DFT results

1. Al(100) (Fm3̄m) grown on CuPN₂(110) (I4̄2d), lattice match 3: r²SCAN+rVV10 (remark: this method failed a lab check: work of separation) work of separation (WoS) 2.07 J/m2
2. Cu(110) (Fm3̄m) grown on AlSb(110) (F4̄3m): r²SCAN+rVV10 (remark: this method failed a lab check: work of separation) work of separation (WoS) 2.20 J/m2
3. MgI₂(0001) (P3̄m1) grown on ZrS₃(001) (P2₁/m): r²SCAN+rVV10 work of separation (WoS) 0.247 J/m2, shortest interatomic distance across the interface 3.84 Å, interface dipole Δ -0.0395 eV
4. HfSiO₄(101)–Cr(110) interface: r²SCAN+rVV10 (remark: this method failed a lab check: a work of adhesion's change between two substrates) interfacial cleavage energy 1.52 J/m2, work of adhesion W_ad (at most 2γ_metal) 1.52 J/m2, contact angle 121 degrees